Simulation summary

[HSE06 + spin-orbit coupling] yttrium pyrosilicate (space group #11), holes (remark: The holes are so heavy that they may hop rather than move in bands, which the calculation assumes): thermopower at 900 K for a doping level of 1e+18 cm⁻³ = 822 μV K⁻¹, thermopower at 900 K for a doping level of 1e+19 cm⁻³ = 624 μV K⁻¹, thermopower at 900 K for a doping level of 1e+20 cm⁻³ = 426 μV K⁻¹, thermopower at 900 K for a doping level of 1e+21 cm⁻³ = 228 μV K⁻¹
[HSE06 + spin-orbit coupling] Mg1 Na4 Se6 Si2 (space group #5), holes: thermopower at 900 K for a doping level of 1e+18 cm⁻³ = 763 μV K⁻¹, thermopower at 900 K for a doping level of 1e+19 cm⁻³ = 565 μV K⁻¹, thermopower at 900 K for a doping level of 1e+20 cm⁻³ = 366 μV K⁻¹, thermopower at 900 K for a doping level of 1e+21 cm⁻³ = 170 μV K⁻¹
[HSE06 + spin-orbit coupling] hexagonal barium bromide, holes: thermopower at 900 K for a doping level of 1e+18 cm⁻³ = 760 μV K⁻¹, thermopower at 900 K for a doping level of 1e+19 cm⁻³ = 562 μV K⁻¹, thermopower at 900 K for a doping level of 1e+20 cm⁻³ = 364 μV K⁻¹, thermopower at 900 K for a doping level of 1e+21 cm⁻³ = 169 μV K⁻¹
[HSE06 + spin-orbit coupling] Ca3Cu2Zn2As4 (space group P-3m1), holes: thermopower at 900 K for a doping level of 1e+18 cm⁻³ = 196 μV K⁻¹, thermopower at 900 K for a doping level of 1e+19 cm⁻³ = 307 μV K⁻¹, thermopower at 900 K for a doping level of 1e+20 cm⁻³ = 148 μV K⁻¹
[HSE06 + spin-orbit coupling] Ba1 Ca1 O7 Ta2 (space group #71), holes: thermopower at 900 K for a doping level of 1e+18 cm⁻³ = 731 μV K⁻¹, thermopower at 900 K for a doping level of 1e+19 cm⁻³ = 533 μV K⁻¹, thermopower at 900 K for a doping level of 1e+20 cm⁻³ = 334 μV K⁻¹, thermopower at 900 K for a doping level of 1e+21 cm⁻³ = 141 μV K⁻¹
[r²SCAN + spin-orbit coupling] KI (space group Fm-3m), electrons: thermopower at 900 K for a doping level of 1e+18 cm⁻³ = -498 μV K⁻¹, thermopower at 900 K for a doping level of 1e+19 cm⁻³ = -303 μV K⁻¹, thermopower at 900 K for a doping level of 1e+20 cm⁻³ = -130 μV K⁻¹
[HSE06 + spin-orbit coupling] Cs2 Hg3 S4 (space group #72), holes (remark: The holes are so heavy that they may hop rather than move in bands, which the calculation assumes): thermopower at 900 K for a doping level of 1e+18 cm⁻³ = 848 μV K⁻¹, thermopower at 900 K for a doping level of 1e+19 cm⁻³ = 650 μV K⁻¹, thermopower at 900 K for a doping level of 1e+20 cm⁻³ = 451 μV K⁻¹, thermopower at 900 K for a doping level of 1e+21 cm⁻³ = 255 μV K⁻¹
[r²SCAN + spin-orbit coupling] Ba1 Sb1 (space group #189), electron carriers (remark: The undoped crystal's own electrons and holes change the coefficient by 10 μV/K or more up to 10¹⁹ per cm³ at 600 K and up to 10¹⁹ at 900 K, and the second set's often at heavier doping and lower temperature too. Those values hang on the gap, and on giving electrons and holes the same relaxation time. r2SCAN usually makes a gap too narrow. HSE06 gives these bands a gap of 0.50 eV): thermopower at 900 K for a doping level of 1e+18 cm⁻³ = -244 μV K⁻¹, thermopower at 900 K for a doping level of 1e+19 cm⁻³ = -279 μV K⁻¹, thermopower at 900 K for a doping level of 1e+20 cm⁻³ = -240 μV K⁻¹, thermopower at 900 K for a doping level of 1e+21 cm⁻³ = -95 μV K⁻¹
[r²SCAN + spin-orbit coupling] Al2(CN2)3 (space group R-3c), holes: thermopower at 900 K for a doping level of 1e+18 cm⁻³ = 827 μV K⁻¹, thermopower at 900 K for a doping level of 1e+19 cm⁻³ = 628 μV K⁻¹, thermopower at 900 K for a doping level of 1e+20 cm⁻³ = 430 μV K⁻¹, thermopower at 900 K for a doping level of 1e+21 cm⁻³ = 233 μV K⁻¹
[HSE06 + spin-orbit coupling] tetragonal scheelite BiVO4 (space group I41/a), electrons: thermopower at 900 K for a doping level of 1e+18 cm⁻³ = -789 μV K⁻¹, thermopower at 900 K for a doping level of 1e+19 cm⁻³ = -590 μV K⁻¹, thermopower at 900 K for a doping level of 1e+20 cm⁻³ = -392 μV K⁻¹, thermopower at 900 K for a doping level of 1e+21 cm⁻³ = -196 μV K⁻¹
[r²SCAN + spin-orbit coupling] Sr2Sn3O8 (space group C2/m), electrons: thermopower at 900 K for a doping level of 1e+18 cm⁻³ = -510 μV K⁻¹, thermopower at 900 K for a doping level of 1e+19 cm⁻³ = -314 μV K⁻¹, thermopower at 900 K for a doping level of 1e+20 cm⁻³ = -137 μV K⁻¹
[HSE06 + spin-orbit coupling] F6 Ge1 Sn2 (space group #2), electron carriers: thermopower at 900 K for a doping level of 1e+18 cm⁻³ = -677 μV K⁻¹, thermopower at 900 K for a doping level of 1e+19 cm⁻³ = -479 μV K⁻¹, thermopower at 900 K for a doping level of 1e+20 cm⁻³ = -284 μV K⁻¹, thermopower at 900 K for a doping level of 1e+21 cm⁻³ = -108 μV K⁻¹